Task: estimate the PBEsol+DMFT result for Hf3Nb3Si2 (#148) ((2+2) SL).
Answer: linear specific heat coefficient γ 22.016 mJ/(mol K²)

Task: estimate the PBEsol+DMFT result for Mn3FePt2Al6 (#107).
Answer: linear specific heat coefficient γ 97.20 mJ/(mol K²)